With HSE06 hybrid DFT, we obtain for a (331) slab of Tl₂PtCl₆ (Fm-3m, No. 225) (outermost layer 2 Cl (out of TlCl₃), subsurface TlCl (out of TlCl₃) and Pt, from the bulk band edges) a surface EA of 5.17 eV.

With r2SCAN meta-GGA, we obtain for B on Be's site next to B on Be's site in wurtzite BeO (P63mc) (remark: the host may rearrange around B_Be–B_Be(-4); B_Be–B_Be(-4) may not be converged) a metastable (-4/-3) thermodynamic transition level above the valence band edge of 6.90 eV.

With DFT (PBEsol), we obtain for CeYAu₄In₂ (P4/mmm, No. 123) a spin polarisation near the Fermi level of 48.30 %.

With r²SCAN with HSE06 band edges, we obtain for a vacancy on the Bi sublattice (VBi) in Bi₃Al₅O₁₂ (Ia-3d, No. 230) (remark: further charges may be stable) a number of unpaired spins in charge state -2 of 1 and a number of unpaired spins in charge state -3 of 0.00.

With r2SCAN meta-GGA, we obtain for a (100) slab of AgRu₂O₄ (Pnma, No. 62) a F adsorption energy (r2SCAN) of -0.52 eV.

With r²SCAN+rVV10, we obtain for YbCd₂Sb₂ (P-3m1, No. 164) a solar absorptivity of the opaque material of 59 %, a visible transmittance T_vis at a film thickness of 10 nm of 30 %, a spectral width of the indefinite-permittivity range of 0.00 eV and an average imaginary part of the interband relative permittivity (800–2500 nm) of 7.5.

With r²SCAN+rVV10, we obtain for BiScSe₃ (P2₁/m, No. 11) (at a temperature of 300 K) a frequency ω at which the normalized cumulative κ_L of 100 nm grains reaches 50% of 45 1/cm and a frequency ω at which the normalized cumulative κ_L of 100 nm grains reaches 90% of 149 1/cm.

Calculations on Cs₄Tc₆S₁₃ (C2/c, No. 15) with r²SCAN+rVV10 yield a cell volume per atom of 24.8 Å3/atom.

Calculations on Bi2TeO6 (P21/c) with r2SCAN meta-GGA yield an energy above hull (E_hull) of 27 meV per atom, a cohesive energy of 3.89 eV/atom, a ρ of 7.30 g/cm³ and an E_form (SOC) of -1.128 eV/atom.

Calculations on Ag₂SiSe₃ (P2₁/c, No. 14) with r²SCAN+SOC (remark: The undoped crystal's own electrons and holes change the coefficient by 10 μV/K or more up to 10¹⁸ per cm³ at 900 K, and the second set's often at heavier doping and lower temperature too. Those values hang on the gap, and on giving electrons and holes the same relaxation time. r2SCAN usually makes a gap too narrow. HSE06 gives these bands a gap of 1.68 eV) yield a Seebeck coefficient S of the undoped material in its most conductive direction at 900 K of -555 μV/K, a S (undoped, second-best conducting axis, 900 K) of -519 μV/K and a Seebeck coefficient S of the undoped material at 900 K along the principal axis of lowest conductivity of -582 μV/K.

Calculations on In₂Ta₃S₆ (R32, No. 155) with r2SCAN meta-GGA yield a density of states at the Fermi energy of 0.24 per eV per atom.

Calculations on Cu₂ZnSnTe₃Se (Cm, No. 8) with r²SCAN+rVV10 yield a theoretical E_gap of 0.00 eV.